First-principles data

Ba3SrNb2O9 (P-3m1), holes
functional: r²SCAN + SOC
300 K Seebeck coefficient when doped to 1e+18 carriers per cubic centimeter: 744 μV K⁻¹
300 K Seebeck coefficient when doped to 1e+19 carriers per cubic centimeter: 546 μV K⁻¹
300 K Seebeck coefficient when doped to 1e+20 carriers per cubic centimeter: 354 μV K⁻¹
300 K Seebeck coefficient when doped to 1e+21 carriers per cubic centimeter: 185 μV K⁻¹

YBiSe3 (P21/m), electrons
functional: r²SCAN + SOC
remark: The undoped crystal's own electrons and holes change the coefficient by 10 μV/K or more up to 10¹⁸ per cm³ at 900 K, and the second set's often at heavier doping and lower temperature too. Those values hang on the gap, and on giving electrons and holes the same relaxation time. r2SCAN usually makes a gap too narrow. HSE06 gives these bands a gap of 1.04 eV
300 K Seebeck coefficient when doped to 1e+18 carriers per cubic centimeter: -432 μV K⁻¹
300 K Seebeck coefficient when doped to 1e+19 carriers per cubic centimeter: -239 μV K⁻¹
300 K Seebeck coefficient when doped to 1e+20 carriers per cubic centimeter: -88 μV K⁻¹
300 K Seebeck coefficient when doped to 1e+21 carriers per cubic centimeter: -20 μV K⁻¹

Li14P2O3N6 (P-3, no. 147), valence-band holes
functional: r²SCAN + SOC
300 K Seebeck coefficient when doped to 1e+18 carriers per cubic centimeter: 791 μV K⁻¹
300 K Seebeck coefficient when doped to 1e+19 carriers per cubic centimeter: 593 μV K⁻¹
300 K Seebeck coefficient when doped to 1e+20 carriers per cubic centimeter: 395 μV K⁻¹
300 K Seebeck coefficient when doped to 1e+21 carriers per cubic centimeter: 199 μV K⁻¹

Sc2Rh5SiB2 (P4/mbm, no. 127), conduction-band electrons
functional: r²SCAN + SOC
remark: The undoped crystal's own electrons and holes change the coefficient by 10 μV/K or more up to 10²¹ per cm³ at 300 K, up to 10²¹ at 600 K and up to 10²¹ at 900 K, and the second set's often at heavier doping and lower temperature too. Those values hang on the overlap, and on giving electrons and holes the same relaxation time. r2SCAN can close a real gap. HSE06 gives these bands no gap
300 K Seebeck coefficient when doped to 1e+18 carriers per cubic centimeter: -11 μV K⁻¹
300 K Seebeck coefficient when doped to 1e+19 carriers per cubic centimeter: -11 μV K⁻¹
300 K Seebeck coefficient when doped to 1e+20 carriers per cubic centimeter: -10 μV K⁻¹
300 K Seebeck coefficient when doped to 1e+21 carriers per cubic centimeter: -7 μV K⁻¹

Pb2Bi2Se5 (P-3m1), holes
functional: r²SCAN + SOC
remark: The undoped crystal's own electrons and holes change the coefficient by 10 μV/K or more up to 10¹⁸ per cm³ at 300 K, up to 10¹⁹ at 600 K and up to 10²⁰ at 900 K, and the second set's often at heavier doping and lower temperature too. Those values hang on the gap, and on giving electrons and holes the same relaxation time. r2SCAN usually makes a gap too narrow. HSE06 gives these bands a gap of 0.30 eV
300 K Seebeck coefficient when doped to 1e+18 carriers per cubic centimeter: 362 μV K⁻¹
300 K Seebeck coefficient when doped to 1e+19 carriers per cubic centimeter: 232 μV K⁻¹
300 K Seebeck coefficient when doped to 1e+20 carriers per cubic centimeter: 168 μV K⁻¹
300 K Seebeck coefficient when doped to 1e+21 carriers per cubic centimeter: 59 μV K⁻¹

BaPd(SO4)2 (C2/m, no. 12), valence-band holes
functional: r²SCAN + SOC
remark: The undoped crystal's own electrons and holes change the coefficient by 10 μV/K or more up to 10¹⁸ per cm³ at 900 K, and the second set's often at heavier doping and lower temperature too. Those values hang on the gap, and on giving electrons and holes the same relaxation time. r2SCAN usually makes a gap too narrow. HSE06 gives these bands a gap of 3.32 eV; The holes are so heavy that they may hop rather than move in bands, which the calculation assumes
300 K Seebeck coefficient when doped to 1e+18 carriers per cubic centimeter: 762 μV K⁻¹
300 K Seebeck coefficient when doped to 1e+19 carriers per cubic centimeter: 564 μV K⁻¹
300 K Seebeck coefficient when doped to 1e+20 carriers per cubic centimeter: 365 μV K⁻¹
300 K Seebeck coefficient when doped to 1e+21 carriers per cubic centimeter: 159 μV K⁻¹

ZnSnAsP (R3m), holes
functional: HSE06 + SOC
300 K Seebeck coefficient when doped to 1e+18 carriers per cubic centimeter: 428 μV K⁻¹
300 K Seebeck coefficient when doped to 1e+19 carriers per cubic centimeter: 250 μV K⁻¹
300 K Seebeck coefficient when doped to 1e+20 carriers per cubic centimeter: 112 μV K⁻¹
300 K Seebeck coefficient when doped to 1e+21 carriers per cubic centimeter: 29 μV K⁻¹

sillenite Bi12GeO20, conduction-band electrons
functional: HSE06 + SOC
300 K Seebeck coefficient when doped to 1e+18 carriers per cubic centimeter: -539 μV K⁻¹
300 K Seebeck coefficient when doped to 1e+19 carriers per cubic centimeter: -342 μV K⁻¹
300 K Seebeck coefficient when doped to 1e+20 carriers per cubic centimeter: -158 μV K⁻¹
300 K Seebeck coefficient when doped to 1e+21 carriers per cubic centimeter: -42 μV K⁻¹